RhSbS4 in C2/m, electrons
functional: r2SCAN+SOC
remark: The undoped crystal's own electrons and holes change the coefficient by 10 μV/K or more up to 10¹⁸ per cm³ at 900 K, and the second set's often at heavier doping and lower temperature too. Those values hang on the gap, and on giving electrons and holes the same relaxation time. r2SCAN usually makes a gap too narrow. HSE06 gives these bands a gap of 1.69 eV
Seebeck coefficient at 900 K (doping 1e+18 per cm³): -607 μV/K
Seebeck coefficient at 900 K (doping 1e+19 per cm³): -578 μV/K
Seebeck coefficient at 900 K (doping 1e+20 per cm³): -381 μV/K
Seebeck coefficient at 900 K (doping 1e+21 per cm³): -185 μV/K

MgZn2WN4 in I-42m, electrons
functional: HSE06+SOC
Seebeck coefficient at 900 K (doping 1e+18 per cm³): -643 μV/K
Seebeck coefficient at 900 K (doping 1e+19 per cm³): -446 μV/K
Seebeck coefficient at 900 K (doping 1e+20 per cm³): -259 μV/K
Seebeck coefficient at 900 K (doping 1e+21 per cm³): -123 μV/K

scandium oxide ScO2 in C2/m, n-type conduction
functional: HSE06+SOC
Seebeck coefficient at 900 K (doping 1e+18 per cm³): -786 μV/K
Seebeck coefficient at 900 K (doping 1e+19 per cm³): -588 μV/K
Seebeck coefficient at 900 K (doping 1e+20 per cm³): -390 μV/K
Seebeck coefficient at 900 K (doping 1e+21 per cm³): -196 μV/K

ordered SrSe0.25S0.75 in P4/mmm, p-type conduction
functional: HSE06+SOC
Seebeck coefficient at 900 K (doping 1e+18 per cm³): 645 μV/K
Seebeck coefficient at 900 K (doping 1e+19 per cm³): 448 μV/K
Seebeck coefficient at 900 K (doping 1e+20 per cm³): 258 μV/K
Seebeck coefficient at 900 K (doping 1e+21 per cm³): 120 μV/K

Se2S in P1, electrons
functional: r2SCAN+SOC
Seebeck coefficient at 900 K (doping 1e+18 per cm³): -622 μV/K
Seebeck coefficient at 900 K (doping 1e+19 per cm³): -425 μV/K
Seebeck coefficient at 900 K (doping 1e+20 per cm³): -233 μV/K
Seebeck coefficient at 900 K (doping 1e+21 per cm³): -88 μV/K

Ca7H12Cl2 in P-6, electrons
functional: r2SCAN+SOC
Seebeck coefficient at 900 K (doping 1e+18 per cm³): -835 μV/K
Seebeck coefficient at 900 K (doping 1e+19 per cm³): -636 μV/K
Seebeck coefficient at 900 K (doping 1e+20 per cm³): -438 μV/K
Seebeck coefficient at 900 K (doping 1e+21 per cm³): -240 μV/K

intermetallic DyCuSn in P63/mmc, n-type conduction
functional: HSE06
Seebeck coefficient at 900 K (doping 1e+18 per cm³): -10 μV/K
Seebeck coefficient at 900 K (doping 1e+19 per cm³): -10 μV/K
Seebeck coefficient at 900 K (doping 1e+20 per cm³): -10 μV/K
Seebeck coefficient at 900 K (doping 1e+21 per cm³): -11 μV/K

potassium palladium fluoride K2PdF4 in C2/m, p-type conduction
functional: r2SCAN+SOC
remark: The holes are so heavy that they may hop rather than move in bands, which the calculation assumes
Seebeck coefficient at 900 K (doping 1e+18 per cm³): 899 μV/K
Seebeck coefficient at 900 K (doping 1e+19 per cm³): 700 μV/K
Seebeck coefficient at 900 K (doping 1e+20 per cm³): 502 μV/K
Seebeck coefficient at 900 K (doping 1e+21 per cm³): 303 μV/K

Zr2InC MAX phase in P63/mmc, electrons
functional: HSE06+SOC
Seebeck coefficient at 900 K (doping 1e+18 per cm³): 7 μV/K
Seebeck coefficient at 900 K (doping 1e+19 per cm³): 7 μV/K
Seebeck coefficient at 900 K (doping 1e+20 per cm³): 7 μV/K

trigonal Mg3Sb2, n-type conduction
functional: r2SCAN+SOC
remark: The undoped crystal's own electrons and holes change the coefficient by 10 μV/K or more up to 10¹⁸ per cm³ at 600 K and up to 10¹⁹ at 900 K, and the second set's often at heavier doping and lower temperature too. Those values hang on the gap, and on giving electrons and holes the same relaxation time. r2SCAN usually makes a gap too narrow. HSE06 gives these bands a gap of 0.48 eV
Seebeck coefficient at 900 K (doping 1e+18 per cm³): -210 μV/K
Seebeck coefficient at 900 K (doping 1e+19 per cm³): -382 μV/K
Seebeck coefficient at 900 K (doping 1e+20 per cm³): -263 μV/K
Seebeck coefficient at 900 K (doping 1e+21 per cm³): -101 μV/K

Sn(SO3)2 in P21/c, n-type conduction
functional: r2SCAN+SOC
Seebeck coefficient at 900 K (doping 1e+18 per cm³): -689 μV/K
Seebeck coefficient at 900 K (doping 1e+19 per cm³): -491 μV/K
Seebeck coefficient at 900 K (doping 1e+20 per cm³): -296 μV/K
Seebeck coefficient at 900 K (doping 1e+21 per cm³): -119 μV/K

ordered Mg0.25Cd0.75Te in I-42m, n-type conduction
functional: r2SCAN+SOC
Seebeck coefficient at 900 K (doping 1e+18 per cm³): -382 μV/K
Seebeck coefficient at 900 K (doping 1e+19 per cm³): -196 μV/K
Seebeck coefficient at 900 K (doping 1e+20 per cm³): -75 μV/K

Ba3In2O5Cl2 in I4/mmm, p-type conduction
functional: HSE06+SOC
Seebeck coefficient at 900 K (doping 1e+18 per cm³): 651 μV/K
Seebeck coefficient at 900 K (doping 1e+19 per cm³): 453 μV/K
Seebeck coefficient at 900 K (doping 1e+20 per cm³): 255 μV/K
Seebeck coefficient at 900 K (doping 1e+21 per cm³): 76 μV/K

AgCuZnSnSe4 in I-4, electrons
functional: HSE06+SOC
Seebeck coefficient at 900 K (doping 1e+18 per cm³): -358 μV/K
Seebeck coefficient at 900 K (doping 1e+19 per cm³): -200 μV/K
Seebeck coefficient at 900 K (doping 1e+20 per cm³): -118 μV/K

tantalum telluride TaTe4 in P4/mcc, p-type conduction
functional: r2SCAN+SOC
remark: The undoped crystal's own electrons and holes change the coefficient by 10 μV/K or more up to 10²¹ per cm³ at 300 K, up to 10²¹ at 600 K and up to 10²¹ at 900 K, and the second set's often at heavier doping and lower temperature too. Those values, of which some even have their sign reversed, hang on the overlap, and on giving electrons and holes the same relaxation time. r2SCAN can close a real gap. HSE06 gives these bands no gap
Seebeck coefficient at 900 K (doping 1e+18 per cm³): -13 μV/K
Seebeck coefficient at 900 K (doping 1e+19 per cm³): -13 μV/K
Seebeck coefficient at 900 K (doping 1e+20 per cm³): -13 μV/K
Seebeck coefficient at 900 K (doping 1e+21 per cm³): -17 μV/K

strontium palladium phosphide Sr2Pd3P3 in Immm, p-type conduction
functional: HSE06+SOC
Seebeck coefficient at 900 K (doping 1e+18 per cm³): -2 μV/K
Seebeck coefficient at 900 K (doping 1e+19 per cm³): -2 μV/K
Seebeck coefficient at 900 K (doping 1e+20 per cm³): -3 μV/K
Seebeck coefficient at 900 K (doping 1e+21 per cm³): -4 μV/K